Within hybrid DFT (HSE06), Ba3Sr3P3ICl2 (Cm) (-3.6% biaxial strain in the (001) plane) is found to have a lowest optical phonon frequency at Γ (imaginary shown as negative) of 57.89 1/cm. Within DFT (r2SCAN), tetragonal MnCo5 (P4/mmm) is found to have a saturation magnetisation μ_0M_s of 2.20 T and a degree of spin polarisation at the Fermi energy of -71 %. trigonal Ti3SBr6Cl (P3m1) was studied in r2SCAN+U+rVV10 shifted to the HSE06 gap, where its ordinary-ray index of refraction at a wavelength of 589 nm equals 2.42 and its refractive index at 589 nm for light polarized along c equals 2.18. Within hybrid DFT (HSE06), monoclinic Li2TbSbS4 (P2/m) (remark: 4f levels left out) is found to have a calculated band gap of 2.0 eV. Mg2PtGaO6 (R3) was studied in DFT (r2SCAN), where its site-projected magnetic moment of Pt equals 0.26 Bohr magnetons. Within r2SCAN+rVV10 with HSE06 band edges, a film of strontium titanate (110) on beryllium telluride (110) is found to have a valence band offset ΔE_v (positive if lower in the substrate) of -3.32 eV and a conduction band offset ΔE_c (positive if lower in the substrate) of -2.37 eV. Within r2SCAN+rVV10, C6H4Cl2MnN2 (P21/c) is found to have a d_NN(C–H) of 1.08 angstrom, a d_NN(C–N) of 1.16 angstrom, a C–C nearest-neighbor distance of 1.38 angstrom, a d_NN(Mn–N) of 2.22 angstrom and a d_NN(Mn–Cl) of 2.46 angstrom. Within SevenNet-0 (machine-learned potential), cubic IrCu3 (Pm-3m) is found to have a ΔE_f of 0.1 eV/atom. hexagonal CaAgAs (P-6m2) was studied in DFT (r2SCAN), where its DOS within ~0.2 eV of E_F equals 0.179 states/eV per atom, its Fermi velocity averaged over the Fermi surface equals 3.930 10⁵ m/s, its Voigt–Reuss–Hill shear modulus equals 25.81 GPa, its Hill-averaged Young's modulus equals 67.73 GPa, its single-crystal elastic constant C11 equals 131.7 GPa and its single-crystal elastic constant C12 equals 75.22 GPa. CuBe2GaS4 (I-42m) (at 600 K) was studied in DFT (r2SCAN), where its frequency at 50% cumulative lattice thermal conductivity equals 59 1/cm and its frequency at 90% cumulative lattice thermal conductivity equals 192 1/cm. MnNi2Al (Fm-3m) was studied in hybrid DFT (HSE06), where its DOS within ~0.2 eV of E_F equals 0.190 states/eV per atom, its spin polarization ratio near the Fermi energy equals 13.44 % and its highest spin magnetic moment among all atomic sites equals 4.135 Bohr magnetons. Ni5AlAs2 (Immm) was studied in DFT (r2SCAN), where its ε_1 at 633 nm equals -8.0 and its imaginary permittivity ε″ at 633 nm equals 16. ThRh4B4 (P42/nmc) was studied in DFT (r2SCAN), where its D(E_F) with spin-orbit interaction equals 0.35 per eV per atom. Within r2SCANh, zinc-blende cadmium telluride (F-43m) is found to have a calculated lowest direct bandgap of 1.65 eV. As measured, it has a band gap of 1.5 eV (bulk). Within hybrid DFT (HSE06), rhombohedral LiSr3FeO6 (R-3c) is found to have a maximum absolute local magnetic moment on Fe (atomic-sphere integration) of 2.78 Bohr magnetons. Within DFT (r2SCAN), the SiGe(001)/LaCu2 interface is found to have a γ_int of -1.40 J/m². Within r2SCAN+SOC, a neutral native rubidium interstitial in trigonal CsRbHgF6 (P3m1) (27 atoms per supercell, pure elements as reference) is found to have an energy of formation of -3.5 eV. Within r2SCAN with HSE06 band edges, nitrogen at the oxygen position in hexagonal Ba3(BO3)As (P6_3/mmc) (remark: further charges may be stable) is found to have a (1-/0) CTL below the CBM of 1.66 eV. SrMg2Ga2N4 (Cm) was studied in DFT (r2SCAN), where its B/G equals 1.74, its speed of longitudinal sound waves equals 6.92 km/s, its S-wave velocity V_S equals 3.95 km/s, its average elastic wave velocity v_m equals 4.39 km/s, its Debye temperature θ_D equals 558 K and its κ_ph,min equals 1.5 W/(m K). Within DFT (r2SCAN), monoclinic FeNi (C2/m) is found to have an interband ε_2 at 3 eV of 16 and an interband ε_2 at 5 eV of 5.5. Within DFT (r2SCAN), Fe7Co (Im-3m) is found to have a width of the hyperbolic energy window of 0.00 eV, a C* (CIE L*C*h) of 1, a color coordinate L* of 77, an a* (CIE 1976 L*a*b*) of 1, a CIE 1976 colour parameter b* of 0.0 and a smallest principal plasma frequency ħω_p of 6.22 eV. tetragonal LaSc2In3 (P4/mmm) was studied in DFT (r2SCAN), where its free-carrier plasma frequency equals 3.01 eV, its RMS Fermi velocity equals 3.82 ×10⁵ m/s, its resistivity–mean free path product (ρλ) equals 23.6 ×10⁻¹⁶ Ω m², its minimum plasma energy ħω_p equals 1.84 eV, its ω_p,max equals 3.45 eV and its best-axis ρλ equals 18.5 ×10⁻¹⁶ Ω m². Within SevenNet-l3i5 (machine-learned potential), cubic CdRhTe (F-43m) is found to have a polycrystalline longitudinal elastic wave velocity v_l of 3.521 km/s, a speed of sound (shear waves, polycrystal) of 1.348 km/s and a Debye temperature Θ_D from the average sound velocity of 162.4 K. orthorhombic terbium chromite was studied in DFT (r2SCAN), where its bulk modulus equals 210 GPa.